Calculated properties

Task: estimate the r²SCAN+U result for Y2NiTiO6 (space group R3, No. 146).
Answer: electron effective mass for density of states calculations 13 m_0, N_C (300 K) 1.2e+21 cm⁻³, spacing of the two lowest conduction bands in the spin channel of the CBM 0.00 eV, m_h* 7.9 m_0, valence-band density-of-states effective mass 16 m_0 and VB effective density of states at 300 K 1.6e+21 cm⁻³

Q: What does r²SCAN+rVV10 give for C5H16ClN2O4PPd (space group P-1, No. 2)?
A: The electron effective mass for density of states calculations is 7.8 m_0, the N_C (300 K) is 5.4e+20 cm⁻³, the energy distance from the lowest conduction band to the next is 0.01 eV, the m_h* is 14 m_0, the valence-band density-of-states effective mass is 9.3 m_0 and the VB effective density of states at 300 K is 7.1e+20 cm⁻³.

Q: What does DFT-r2SCAN give for HgZr(AsO4)2 (space group C2/m, No. 12)?
A: The electron effective mass for density of states calculations is 0.67 m_0, the N_C (300 K) is 1.4e+19 cm⁻³, the energy distance from the lowest conduction band to the next is 1.41 eV, the m_h* is 2.9 m_0, the valence-band density-of-states effective mass is 3.0 m_0 and the VB effective density of states at 300 K is 1.3e+20 cm⁻³.

Task: estimate the r²SCAN+rVV10 result for C11H14CuN4O7 (space group P-1).
Answer: electron effective mass for density of states calculations 20 m_0, N_C (300 K) 2.2e+21 cm⁻³, spacing of the two lowest conduction bands in the spin channel of the CBM 0.86 eV, valence-band density-of-states effective mass 15 m_0, VB effective density of states at 300 K 1.4e+21 cm⁻³ and energy offset ΔE to the next same-spin valence band 0.18 eV

Q: What does r²SCAN+U give for AcCrAsO6 (space group C2, No. 5)?
A: The electron effective mass for density of states calculations is 15 m_0, the N_C (300 K) is 1.4e+21 cm⁻³, the spacing of the two lowest conduction bands in the spin channel of the CBM is 0.00 eV, the m_h* is 5.3 m_0, the valence-band density-of-states effective mass is 4.5 m_0 and the VB effective density of states at 300 K is 2.4e+20 cm⁻³.

Q: What does r²SCAN+rVV10 give for NaLiPaSe3 (space group P21/m, No. 11)?
A: The electron effective mass for density of states calculations is 12 m_0, the N_C (300 K) is 9.9e+20 cm⁻³, the spacing of the two lowest conduction bands in the spin channel of the CBM is 0.03 eV, the valence-band density-of-states effective mass is 24 m_0, the VB effective density of states at 300 K is 2.9e+21 cm⁻³ and the energy offset ΔE to the next same-spin valence band is 0.04 eV.

Task: estimate the r²SCAN+rVV10 result for Na2PbCeSe4 (space group P2/m, No. 10).
Answer: electron effective mass for density of states calculations 31 m_0, N_C (300 K) 4.3e+21 cm⁻³, energy distance from the lowest conduction band to the next 0.00 eV, m_h* 1.1 m_0, valence-band density-of-states effective mass 2.3 m_0 and VB effective density of states at 300 K 8.8e+19 cm⁻³

Task: estimate the r²SCAN+U result for Ni3PaO6 (space group R3).
Answer: electron effective mass for density of states calculations 3.0 m_0, N_C (300 K) 1.3e+20 cm⁻³, spacing of the two lowest conduction bands in the spin channel of the CBM 2.06 eV, m_h* 3.2 m_0, valence-band density-of-states effective mass 3.6 m_0 and VB effective density of states at 300 K 1.7e+20 cm⁻³

Q: What does r²SCAN+rVV10 give for C14H13N5O5 (space group P-1)?
A: The electron effective mass for density of states calculations is 8.4 m_0, the N_C (300 K) is 6.1e+20 cm⁻³, the energy distance from the lowest conduction band to the next is 0.00 eV, the m_h* is 3.0 m_0, the valence-band density-of-states effective mass is 5.0 m_0 and the VB effective density of states at 300 K is 2.8e+20 cm⁻³.

Q: What does DFT-r2SCAN give for FeON (space group I4/mmm, No. 139)?
A: The electron effective mass for density of states calculations is 9.0 m_0, the N_C (300 K) is 6.8e+20 cm⁻³, the spacing of the two lowest conduction bands in the spin channel of the CBM is 0.04 eV, the m_h* is 2.5 m_0, the valence-band density-of-states effective mass is 3.6 m_0 and the VB effective density of states at 300 K is 1.7e+20 cm⁻³.

Task: estimate the r²SCAN+U result for Ba2TaVO6 (space group I4/mmm, No. 139).
Answer: electron effective mass for density of states calculations 1.7 m_0, N_C (300 K) 5.6e+19 cm⁻³, spacing of the two lowest conduction bands in the spin channel of the CBM 0.83 eV, m_h* 7.5 m_0, valence-band density-of-states effective mass 14 m_0 and VB effective density of states at 300 K 1.2e+21 cm⁻³

Task: estimate the r²SCAN+rVV10 result for C34H31NO2 (space group P1, No. 1).
Answer: electron effective mass for density of states calculations 6.8 m_0, N_C (300 K) 4.5e+20 cm⁻³, energy distance from the lowest conduction band to the next 0.16 eV, m_h* 11 m_0, valence-band density-of-states effective mass 9.6 m_0 and VB effective density of states at 300 K 7.5e+20 cm⁻³